[r²SCAN with HSE06 band edges] wurtz-stannite copper cadmium tin sulfide, nitrogen substitutional on sulfur (NS), 4b position, fractional coordinates 0.26, 0.15, 0.36, optimal growth conditions for forming the defect: formation energy with Fermi level in mid gap = 2.84 eV
[PBEsol] hexagonal Ca1 Mg1 Sn1 (#186): lowest optical phonon at the zone centre (negative if imaginary) = 86.18 cm⁻¹
[r²SCAN] BaZn5 (P6/mmm): permittivity at 633 nm (ε1) = -5.3, permittivity at 633 nm (ε2) = 28
[HSE06] rhombohedral B2 P1 Sb1 (#160): calculated smallest direct gap = 1.766 eV
[r²SCAN and r²SCAN+rVV10] hexagonal As4 Ba3 P2 Sr3 (#189): largest Pockels coefficient = 2.18 pm/V, largest n3r = 33.8 pm/V, largest n3r over the permittivity along the field = 3.36 pm/V
[r²SCAN+U] Nd4V5Si4O22 (P-1): elastic constant (C45) = -1.6 GPa, elastic constant (C46) = -2.3 GPa, elastic constant (C56) = 1.0 GPa
[HSE06] tetragonal Ga2 Li1 Na1 Se4 (#82): calculated band gap = 3.07 eV
[rVV10] 1T-VSe2 (P-3m1), Sc substituting for V, 1 in 9: density of states within about 0.4 eV of the Fermi level = 0.668 states/eV per atom, spin polarisation near the Fermi level = 46.64 %, net spin moment of the cell = 7.404 μB, largest spin moment on one atom = 1.049 μB
[r²SCAN with HSE06 band edges] monoclinic O9 Ta2 Te2 (#14), nitrogen substitutional on oxygen (NO), at (0.28, 0.07, 0.91), Wyckoff 4e, for the growth condition that minimizes the defect's E_f: formation energy with Fermi level at valence band top (charge +3) = -1.64 eV, formation energy with Fermi level at valence band top (charge +2) = 0.12 eV, formation energy with Fermi level at valence band top (charge 0) = 4.17 eV, formation energy with Fermi level at valence band top (charge -1) = 6.01 eV
[r²SCAN+rVV10 with HSE06 band edges] MoSeS/WSeS van der Waals heterostructure (remark: this method failed a lab check: barrier for holes): hole barrier from the lower sheet into the upper = 0.367 eV
[r²SCAN] tetragonal Al1 Nb4 Sb2 (#140): bulk modulus = 127 GPa
[LDA] orthorhombic Co6 Ni1 Rh1 (#25) (remark: doubtful: it includes the strain energy of another functional's geometry): formation energy = 0.06 eV/atom
[r²SCAN] orthorhombic Cu1 Na1 Np1 Se3 (#63): hole mass (along a) = 0.98 m_e, hole mass (along c) = 1.1 m_e
[r²SCAN] monoclinic Hg1 O7 P2 Pd1 (#15): rms displacement at 298 K (P, a) = 0.093 Å, rms displacement at 298 K (P, b) = 0.105 Å, rms displacement at 298 K (P, c) = 0.091 Å, rms displacement at 298 K (O, a) = 0.111 Å, rms displacement at 298 K (O, b) = 0.150 Å, rms displacement at 298 K (O, c) = 0.131 Å
[PBEsol] monoclinic Ag2 La2 S5 Se1 Sr2 (#8): volume = 24.6 Å³/atom
[r²SCAN] orthorhombic Ag2 Mg3 Sc1 (#26): interband ε2 (0.5 eV) = 117, interband ε2 (0.75 eV) = 60, interband ε2 (1 eV) = 49, interband ε2 (1.25 eV) = 40, interband ε2 (1.5 eV) = 27, interband ε2 (2 eV) = 17